{"compound": "Hf4GeC2As", "space_group": "P-6m2", "method": "DFT-r2SCAN", "main component Vzz of the EFG tensor at As [×10²¹ V/m²]": -1.84, "η of the EFG at As": 0.00, "modulus of the arsenic nuclear quadrupole coupling e²Qq/h [MHz]": 13.8, "maximum arsenic nuclear quadrupole resonance (NQR) frequency [MHz]": 6.92}
{"compound": "AgCuF6", "space_group": "P312", "system": "+1.2% [1-100]/[0001] shear strain", "method": "DFT (LDA)", "calculated band gap Eg [eV]": 0.00}
{"compound": "FrIrO3", "space_group": "P6_3/mmc", "method": "DFT-HSE06", "calculated Eg^SOC [eV]": 0.00}
{"compound": "Ca2Ir3PdGe4", "space_group": "P-4m2", "system": "neutral Pd-on-Ca antisite defect, supercell of 30 atoms", "method": "DFT-HSE06", "density of states N(E) averaged over approximately EF ± 0.4 eV [states/eV per atom]": 0.339}
{"compound": "MgCuAu4", "space_group": "C2/m", "method": "DFT-r2SCAN", "3d-projected local density of states at the Fermi level per eV per copper atom": 0.12, "5d-projected local density of states at the Fermi level per eV per gold atom": 0.069}
{"compound": "MgFe2Al10", "space_group": "Cmcm", "method": "DFT-r2SCAN", "remark": "metallic, and in good metals electrons carry most of the heat", "K/G": 1.51, "longitudinal wave velocity [km/s]": 7.25, "transverse wave speed cT [km/s]": 4.30, "average speed of sound [km/s]": 4.76, "Debye temperature TD [K]": 572, "lower limit of lattice thermal conductivity [W/(m K)]": 1.4}
{"compound": "Fe7Mo3O18", "space_group": "Cmmm", "method": "r²SCAN+U", "highest magnetic moment on any atom [μ_B]": 3.93, "saturation magnetisation μ_0M_s [T]": 0.14, "ferromagnetic stabilization energy relative to the lowest competing magnetic order [meV per magnetic atom]": -195}
{"compound": "In0.25Ga0.75As–AlP heterointerface, coherently strained to (001)-oriented GaAs", "method": "HSE06 with spin–orbit coupling", "conduction band lineup (second layer measured from the first layer) [eV]": -0.0721, "valence band lineup (first layer measured from the second layer) [eV]": 1.01, "calculated band gap of the first layer [eV]": 0.950, "calculated band gap of the second layer [eV]": 1.89}
{"compound": "Sr2Al2GeO7", "space_group": "P21", "system": "at 300 K", "method": "DFT-r2SCAN", "lattice thermal conductivity κL of an individual 100 nm crystallite along the a axis [W/(m K)]": 1.9, "intragrain lattice thermal conductivity along b for a grain size of 100 nm [W/(m K)]": 2.5, "lattice thermal conductivity κL of an individual 100 nm crystallite along the c axis [W/(m K)]": 2.4}
{"compound": "CsEuPSe4", "space_group": "P21/m", "method": "r²SCAN+rVV10", "C44 [GPa]": 10.8, "C55 [GPa]": 4.4, "C66 [GPa]": 3.0, "C15 [GPa]": -5.6, "C25 [GPa]": 0.2, "C35 [GPa]": 2.4}
{"compound": "Cd2Zn2Te3Se", "space_group": "C2", "system": "(11-1) surface plane, terminated by Se over CdZn, from the bulk band edges", "method": "r²SCAN+rVV10", "surface ionization potential (IP) [eV]": 5.50}
{"compound": "zeta′-Au5Sn", "system": "-0.75% [0001] uniaxial strain", "method": "TASK", "density of states N(E) averaged over approximately EF ± 0.2 eV [states/eV per atom]": 0.258}